r²SCAN gives AlSb (space group I-4m2) a volume of the conventional unit cell (4 atoms) of 92.95 Å³ and a volume per atom of 23.24 Å³.
r²SCAN gives TiIn2Ge (space group #14) a volume of the conventional unit cell of 1750 Å³ and a number of atoms in the cell of 80.
GGA-PBEsol predicts that FePt2Ni (space group #123) has a volume of the conventional unit cell (4 atoms) of 52.74 Å³.
WC gives YHg (space group #221) a volume of the conventional unit cell of 49.44 Å³ and a number of formula units Z of 1.